- Rh$_6$Cu$_3$SnSi$_2$ (Immm, No. 71): r²SCAN cell volume V (24 atoms) 315.7 Å³
- Ti$_2$Pt$_3$Ga (P4/mmm, No. 123): revTPSS unit cell volume 91.27 Å³, number of atoms in the cell 6